{"compound": "MgCdZn2O4", "space_group": "Amm2", "method": "PET-OMat-S (machine-learned potential)", "unit cell volume [Å³]": 224.7, "number of formula units Z": 2}
{"compound": "SiC11", "space_group": "P-6m2", "method": "GFN1-xTB (tight binding)", "unit cell volume (12 atoms) [Å³]": 119.3}
{"compound": "Cu9 Se8", "space_group": "P1, #1", "method": "r2SCAN meta-GGA", "unit cell volume [Å³]": 331.8, "number of atoms in the cell": 17}
{"compound": "Al1 Ga2 In1 P4", "space_group": "Cm, #8", "method": "PET-OMat-S (machine-learned potential)", "unit cell volume [Å³]": 355.2, "number of atoms in the cell": 16}